DFT results

r2SCAN predicts that CaRu2Al9 (space group P6/mmm) has a permittivity at 633 nm (ε1) of 20 and a permittivity at 633 nm (ε2) of 29. r2SCAN+rVV10 predicts that 2H-LaBr$_2$ (for T = 600 K) has a median speed (heat carriers along the best direction) of 1.4 km/s and a median lifetime (heat carriers along the best direction) of 6.9 ps. r2SCAN+rVV10 gives the (011) surface of AuCuSc (space group Cmcm, No. 63) a surface energy of 1.6 J/m2. r2SCAN on a learned potential's paths predicts that Cu vacancy migration in Dy₂CuGe₄O₁₂ (space group P1̄) (ion charge: 2, path: the easiest) has a migration barrier of 1.82 eV.